With r²SCAN, we obtain for ScY4N5 in I4/m (remark: doubtful: two programs disagree under PBEsol) a lowest optical phonon at the zone centre (negative if imaginary) of -99.29 cm⁻¹.